Calculated properties

HfZr2Pd4P4 in Pm / r2SCAN / formation enthalpy: -1.05 eV/atom
tetragonal MnCuCs₂I₆ in I4/mmm, No. 139 / HSE06 / maximum absolute local magnetic moment on Mn (atomic-sphere integration): 4.47 μ_B / maximum absolute local magnetic moment on Cu (atomic-sphere integration): 0.30 μ_B
monoclinic InBr₂F in C2/m, No. 12 / r²SCAN+rVV10 / CBM effective mass: 0.50 mₑ
trigonal Sn₂MoS₂Se₄ in P3m1, No. 156, at 1.5 GPa / rev-vdW-DF2 / density of states within about 0.2 eV of the Fermi energy: 0.220 states/eV per atom
YInTeO6 in P-31c, at 300 K / r2SCAN / lattice contribution to the thermal conductivity along a within one grain of size 100 nm: 5.7 W/(m K) / lattice contribution to the thermal conductivity along b within one grain of size 100 nm: 5.7 W/(m K) / intragrain lattice thermal conductivity along c for a grain size of 100 nm: 4.5 W/(m K)
hexagonal Ga₃PdSr₃Ge₂ in P6̄2m, No. 189 / r2SCAN / germanium 4s occupation number per atom: 1.6 / occupied Ge 4s band centre relative to EF: -7.88 eV / germanium 4p occupation number per atom: 3.4 / occupied Ge 4p band centre relative to EF: -1.64 eV
LaBi3Te6 in P21/m, interstitial H, in the growth that favours it most / r²SCAN+rVV10 with HSE06 band edges / formation energy for EF in the middle of the band gap: 1.65 eV
triclinic C₁₁H₆O₄ in P1̄, No. 2 / HSE06 / calculated energy band gap: 3.84 eV
anti-PbCl2-type Rb₂Te, (0 1 0) slab, t_film = 11.0 Å / HSE06 / mean nearest-neighbour (NN) spacing: 3.535 Å / separation of the film's two opposite outermost atomic planes: 9.187 Å / smallest interatomic separation: 3.486 Å
tetragonal AlNa₂H₅ in P4/mmm, No. 123, (110)-plane biaxial strain: +3.6%, cell clamped out of plane / HSE06+BSE / binding energy of the lowest Q = 0 exciton: 0.748 eV
orthorhombic Al₂CaTe₄ in Cccm, No. 66, point defect Ge_Al, 1/12 substitution / HSE06 / calculated largest energy gap near the Fermi level: 1.104 eV / calculated E_LUMO − E_HOMO: 0.000 eV
monoclinic Sn₂Na₂S₃ in Cm, No. 8 / r²SCAN+rVV10 / hole DOS effective mass: 1.5 mₑ / NV (300 K): 4.4e+19 per cm³ / energy separation between the two highest valence bands: 1.08 eV